Crystal; Symmetry; Case; Method; Remark; Result
rhombohedral RbRhSe2; R-3m; -; r2SCAN meta-GGA; -; "hydrostatic pressure coefficient of the energy gap 14.9 meV/GPa; theoretical band gap volume deformation potential -0.85 eV; theoretical derivative of the smallest direct gap with respect to ln V -0.60 eV; incompressibility K 57.0 GPa"
monoclinic Ba2Si3O8; P21; T/K = 600; r2SCAN meta-GGA; -; "third- to second-order force ratio F_3/F_2 in percent at classical thermal displacements 20; percent of heat-carrying phonon scattering due to four-phonon processes 23; tunnelling contribution as a percentage of thermal conductivity 53"
HfZrO4; P-4m2; -; r2SCAN meta-GGA; -; "largest longitudinal piezoelectric stress constant 1.67 C m⁻²; absolute value of the hydrostatic piezoelectric charge coefficient 0.0 pC/N; maximum longitudinal piezoelectric voltage coefficient 66.1 mV m/N"
rhombohedral Ba2GaTaO6; R-3m; -; r2SCAN meta-GGA; -; "tantalum 5d occupation number per atom 2.4; Ta 5d-band center vs. VBM (occupied states) -3.47 eV; oxygen 2p occupation number per atom 5.1; O 2p-band center vs. VBM (occupied states) -1.92 eV"
monoclinic HfO2; P21/c; In on Hf's site next to interstitial Cu; r2SCAN meta-GGA; the host may rearrange around In_Hf–Cu_i(-2); metastable (-2/-1) level relative to the valence band maximum 3.90 eV
monoclinic Tl2USnSe4; P2/m; -; r²SCAN+rVV10; -; "electron effective mass along an axis tilted 8 degrees from [10−1] 0.82 mₑ; electron m* (∥ b) 2.6 mₑ; electron effective mass along an axis tilted 4 degrees from [101] 11 mₑ"
orthorhombic CaTiO3; Pnma; Ta substituting for Ti, 12.5% Ta; r2SCAN meta-GGA; -; "unit-cell edge length a 5.476 angstrom; b 7.662 angstrom; c 5.382 angstrom; average bond length at the dopant site (6 nearest neighbors) 1.975 angstrom; per-atom volume change ΔV/V_0 1.339 %"
orthorhombic RuOF2; Immm; -; r²SCAN+rVV10; -; "O NQCC (absolute value) 1.81 MHz; max. NQR freq. (O) 0.544 MHz; V_zz(F) -13.5 ×10²¹ V/m²; EFG asymmetry parameter η at the F site 0.78"
CdIn4Sb4S; R3m; (10-11) surface, ending in In over S; r²SCAN+rVV10; -; vacuum work function 4.95 eV
trigonal Re3Ru2OsB9; P3m1; -; r2SCAN meta-GGA; -; "ρ 12.21 g/cm³; energy above the lowest-energy combination of other phases 6 meV per atom; cohesive energy per atom 7.00 eV per atom; Fermi-level density of states 0.23 per eV per atom"
RuCuAl; P4/nmm; -; r2SCAN meta-GGA; -; "ρ 8.286 g/cm³; average nearest-neighbor distance ⟨d_NN⟩ 2.518 angstrom; unit-cell edge length a 2.945 angstrom; c 8.852 angstrom; ⟨d_NN⟩ (Ru site, 14-fold coordination) 2.775 angstrom"
tetragonal CuAgZn2; P4/mmm; -; r2SCAN meta-GGA; -; "reflectivity for light of wavelength 450 nm 61 %; reflectivity for light of wavelength 550 nm 64 %; reflectivity for light of wavelength 633 nm 70 %; reflectivity for light of wavelength 650 nm 75 %"
RbNa2Au3As2; R-3m; -; r²SCAN+rVV10; -; "11 component of the elastic stiffness tensor in Voigt notation 54.2 GPa; 12 component of the elastic stiffness tensor in Voigt notation 27.6 GPa; 13 component of the elastic stiffness tensor in Voigt notation 25.0 GPa; 33 component of the elastic stiffness tensor in Voigt notation 61.8 GPa; 44 component of the elastic stiffness tensor in Voigt notation 22.8 GPa; 14 component of the elastic stiffness tensor in Voigt notation -5.2 GPa"
tetragonal PbZrO3; P4mm; -; r2SCAN meta-GGA; -; "electron density-of-states effective mass 0.35 mₑ; effective density of states in the conduction band at 300 K 5.2e+18 per cm³; energy of the next conduction band above the lowest one 1.17 eV; hole effective mass m_p* 0.66 mₑ; hole DOS effective mass 1.1 mₑ; valence-band effective DOS at 300 K 3e+19 per cm³"
tetragonal InGa2P3; I-4m2; biaxial ε_∥ = -1.2%, (001) plane; HSE06 hybrid DFT; -; "theoretical direct gap E_g,dir 2.112 eV; strain-induced change in total energy 2.656 meV per atom; mean in-plane normal stress in the tension-positive convention -1.606 GPa"
orthorhombic BaMg6In6; Immm; -; r2SCAN meta-GGA; -; "Ba 5d contribution to N(E_F) in states per eV per Ba atom 0.41; In 5s contribution to N(E_F) in states per eV per In atom 0.090; In 5p contribution to N(E_F) in states per eV per In atom 0.38"
β-Si3N4; P63/m; Mg(Si)-P(Si) pair; r2SCAN meta-GGA; -; minimum energy found with respect to the nearest pair for charge -1 and defect–defect distance 3.89 Å 0.66 eV
orthorhombic Rh2ZrSi; Cmcm; -; r2SCAN meta-GGA; -; ΔE_f -1.03 eV per atom
rhombohedral Ta2GaB; R3m; cell parameters taken from Ta2GaC; DFT (PBEsol); -; "N(E) within ~0.2 eV of E_F 0.293 states/eV per atom; mean Fermi speed 5.252 10⁵ m/s"
tetragonal Na5Tb4Si4O16F; I-4; -; r2SCAN meta-GGA; -; "conduction-band Fröhlich electron–phonon coupling constant 2.86; polaron binding energy for electrons 167 meV; electron polaron mass 0.91 mₑ; valence-band Fröhlich constant 10.8; effective LO phonon energy ħω_LO 56 meV"
CsRbCdPb; P21/m; -; r2SCAN meta-GGA; -; bulk modulus B_0 12 GPa
La3AgSiSe7; P63; Se vacancy, site 6c at 0.11 0.59 0.72; r²SCAN with HSE06 band edges; further charges may be stable; "zero-phonon line for hole capture in charge state +1 1.37 eV; structural relaxation energy after a defect of charge +1 captures a hole 1.30 eV; mean phonon energy ħω for hole capture at q = +1 14 meV; Huang–Rhys factor S (lower bound, hole capture, q = +1) 90.7; classical barrier height E_b for nonradiative h⁺ capture at q = +1 0.00 eV"
Y3TaO7(110) deposited on Si(111); -; -; r²SCAN+rVV10; -; "work per unit area to separate the interface into two free surfaces 2.37 J/m2; shortest film–substrate distance 1.70 angstrom; interface dipole potential -2.15 eV"
C3H8CaNO7P; P21; electrons; r²SCAN + SOC; -; "Seebeck coefficient S at T = 300 K and doping concentration 1e+18 cm⁻³ -642 μV/K; Seebeck coefficient S at T = 300 K and doping concentration 1e+19 cm⁻³ -444 μV/K; Seebeck coefficient S at T = 300 K and doping concentration 1e+20 cm⁻³ -249 μV/K; Seebeck coefficient S at T = 300 K and doping concentration 1e+21 cm⁻³ -85 μV/K"